Simulation summary

r²SCAN predicts that monoclinic Co₂PdPt₈ (#12) has a D(EF) of 0.94 per eV per atom. GGA-PBEsol gives tetragonal ZnIn₂Se₄ (#111) (-2% biaxial strain in the (001) plane) a minimum optical phonon frequency ω_min at the Γ point (imaginary modes negative) of 52.82 cm⁻¹. GGA-PBEsol predicts that monoclinic LuWN₃ (#11) (remark: doubtful) has a relative permittivity εr (electronic contribution, averaged over directions) of 8.041 and a static refractive index n(0) averaged over directions of 2.836. r²SCAN predicts that a (0001)-oriented D019 MoIr₃ surface has an E_vac − EF of 5.37 eV. HSE predicts that orthorhombic HfO₂ (#60) has a distance from Hf to its farthest first-shell neighbor of 2.149 Å. r²SCAN gives tetragonal Nb₃Be₂ (#127) a spectral reflectance R(λ) at 450 nm of 50 %, a spectral reflectance R(λ) at 550 nm of 52 %, a spectral reflectance R(λ) at 633 nm of 53 % and a spectral reflectance R(λ) at 650 nm of 54 %. GGA-PBEsol gives the (001) surface of MgNi4As2 (P42/mnm) (9.1 Å film) a surface energy per unit area of 1.62 J/m2. r2SCAN with HSE06 band edges predicts that the point defect F_{O} in monoclinic RbLaW₂O₈ (#12) (site 4i at 0.08 0 0.91) has an ε(+/0) − Ev of 4.20 eV, an Ec − ε(+/0) of 0.99 eV, an ε(0/-) − Ev of 4.22 eV and an Ec − ε(0/-) of 0.98 eV. LDA gives trigonal LaScCu₂Ni₂ (#164) a N(E) within ~0.2 eV of EF of 0.644 states/eV per atom. r²SCAN predicts that the Y 3d photoelectron line of orthorhombic Y₂IrPtSi₄ (#38) (reference: yttrium, in space group 194) has a binding energy with respect to EF of 156.24 eV, a binding energy shift ΔEB of 0.44 eV, an initial-state BE shift of 0.11 eV and a core-level shift due to final-state effects of 0.33 eV. r2SCAN+rVV10 shifted to the HSE06 gap gives trigonal GaSiAsS (#156) a static refractive index n(0) of 2.81, an ion-clamped dielectric constant of 7.89, a refractive index at 589 nm of 3.08, a long-wavelength Δn of 0.190, a birefringence at 589 nm of 0.127 and a direct-transition absorption onset at α = 1 × 10⁴ cm⁻¹ of 2.44 eV. r2SCAN+rVV10 predicts that La7SiBi2N2 (I4/mmm) has a spectral reflectance R(λ) at 450 nm of 36 %, a spectral reflectance R(λ) at 550 nm of 37 %, a spectral reflectance R(λ) at 633 nm of 36 % and a spectral reflectance R(λ) at 650 nm of 36 %. r2SCAN+rVV10 predicts that monoclinic C₁₄H₈N₆Ni₂ (#15) has an avg. Bader vol. (Ni) of 10.4 Å3, an avg. Bader vol. (C) of 10.5 Å3, an avg. Bader vol. (N) of 16.4 Å3 and an avg. Bader vol. (H) of 5.8 Å3. r2SCAN+rVV10 predicts that PbI₂/BiITe bilayer has an areal binding energy of 9.37 meV/Å² and an interfacial distance of 3.755 Å. r2SCAN+rVV10 gives the (11-20) surface of Hf3Co2NiSi3 (P3m1) (7.9 Å film) a surface energy per unit area of 2.16 J/m2. r2SCAN+rVV10 gives monoclinic GaAl₂Sb₃ (#9) a bulk modulus of 57 GPa. r²SCAN predicts that Sm2GaSbO7 (Imma) has an energy offset between the first and second valence bands of 0.08 eV. PET-MAD-S 1.6 (machine-learned potential) gives rhombohedral CaInSeS (#160) (on the lattice of CaYSeS) (remark: without LO-TO splitting) an ω_max(Γ) of 245 cm⁻¹. r²SCAN predicts that rhombohedral AgHf₄S₈ (#166) has a free-carrier plasma energy without interband screening of 2.26 eV, a minimum unscreened plasma energy over polarizations of 0.77 eV, a position of the lowest plasmon resonance of 1.01 eV, a width of the transparency window above the plasmon of 1.24 eV, a solar-weighted absorptance of an optically thick sample of 73 % and a T_lum (film thickness 10 nm) of 70 %. r2SCAN+rVV10 with HSE06 band edges predicts that the point defect In_{Se} in tetragonal In₂TeSe₄ (#87) (in the growth that favours it most) has a defect formation enthalpy with the Fermi energy at midgap of 2.84 eV. r2SCAN+SOC gives monoclinic Cu₂ZnGeTe₃S (#8) (remark: The undoped crystal's own electrons and holes change the coefficient by 10 μV/K or more up to 10¹⁹ per cm³ at 300 K, up to 10²⁰ at 600 K and up to 10²⁰ at 900 K, and the second set's often at heavier doping and lower temperature too. Those values, of which some even have their sign reversed, hang on the overlap, and on giving electrons and holes the same relaxation time. r2SCAN can close a real gap. HSE06 gives these bands a gap of 0.41 eV) an intrinsic Seebeck coefficient at 300 K of 1 μV/K, an intrinsic Seebeck coefficient at 600 K of -10 μV/K and an intrinsic Seebeck coefficient at 900 K of -10 μV/K. r2SCAN+rVV10 gives cubic SrCl₂(110) deposited on cubic K₂PtCl₆(110) an ideal work of separation of 0.25 J/m2, a minimum interfacial distance of 3.08 Å and an interfacial dipole of 0.24 eV. r²SCAN gives tetragonal CsRbMgI₄ (#107) a bulk modulus of 13 GPa. r²SCAN gives monoclinic Ca₂RhN₂ (#12) a D(EF) of 0.17 per eV per atom. r²SCAN predicts that ScFe2Si2 (I4/mmm) has a Curie point temperature of 975 K, a magnetic transition temperature from mean-field theory (MFT) of 1650 K, a ΘCW of 1650 K and a bandwidth of spin-wave excitations of 793 meV. r2SCAN+rVV10 gives triclinic KAlBr₆ (#1) a me* (DOS) of 8.1 m_0, an effective density of states in the conduction band at 300 K of 5.8e+20 per cm³, a spacing of the two lowest CBs of 2.65 eV, an effective mass (holes) of 6.3 m_0, a m*_DOS,h of 9.3 m_0 and an effective DOS Nv (T = 300 K) of 7.1e+20 per cm³. r2SCAN+U gives monoclinic Mg₂NiO₃ (#12) a Néel temperature TN of 20 K, a magnetic transition temperature from mean-field theory (MFT) of 34 K, a ΘCW of 19 K, a bandwidth of spin-wave excitations of 15 meV, a maximum spin-wave velocity of 1.4 km s⁻¹ and a slowest magnon speed of 0.79 km s⁻¹. MACE-MPA-0 (machine-learned potential) gives rhombohedral LaPd₂Ga (#166) (on the lattice of LaNi2Ga) a minimum optical phonon frequency ω_min at the Γ point (imaginary modes negative) of 96.52 cm⁻¹. r2SCAN+rVV10 predicts that monoclinic Pt₂Te₃Se (#12) has a C11 of 86.2 GPa, a C12 of 24.2 GPa, a C13 of 45.0 GPa, a C22 of 168 GPa, a C23 of 65.9 GPa and a C33 of 102 GPa. HSE predicts that CoPd12Au3 (P4/mmm) has a calculated electronic band gap of 0.00 eV. r2SCAN+U+rVV10 predicts that monoclinic KCuBr₃ (#14) has a number of electrons in occupied 3p states per K atom of 6.0, a barycentre of the filled part of the K 3p band referenced to the valence band edge Ev of -12.23 eV, a number of electrons in occupied 3d states per Cu atom of 9.5, a barycentre of the filled part of the Cu 3d band referenced to the valence band edge Ev of -3.32 eV, a number of electrons in occupied 4p states per Br atom of 5.5 and a barycentre of the filled part of the Br 4p band referenced to the valence band edge Ev of -1.73 eV. r2SCAN+rVV10 gives monoclinic Rb₂AgInBr₆ (#14) an energy above the convex hull of 0.0 meV/atom, a cohesive energy per atom of 2.96 eV atom⁻¹ and a mass density of 4.60 g/cm^3.